First-principles data

compound, symmetry, case, functional, result
CaNiPt3O8, R-3m, -, r²SCAN+U, maximum phonon wavenumber 633 cm⁻¹; maximum longitudinal phonon frequency at the Gamma point 633 cm⁻¹; phonon band center 385 cm⁻¹; θ_D (from mean phonon frequency) 738 K; largest gap in the vibrational density of states (VDOS) 0 cm⁻¹; zero-point energy 71.6 meV per atom
Li3BN2, P21/c, Be on B's site, r²SCAN with HSE06 band edges, "ZPL position for electron capture by a center of charge 0 3.53 eV; Franck–Condon shift for electron capture at charge 0 0.63 eV; mean phonon energy E_ph for capture of an electron by the 0 charge state 80 meV; lower bound on the Huang–Rhys factor S for electron capture in charge state 0 7.9; classical NMP barrier (e⁻ capture, initial charge state 0) 3.31 eV; emission peak energy for radiative electron capture in charge state 0 2.89 eV"
Al₃FeSc₄, P4/mmm, -, r²SCAN, ΔH_f -0.36 eV/atom
Al₄BaCo, Pmma, -, r²SCAN, λ_dip (reflectance) 700 nm; R at the reflectance dip 48 %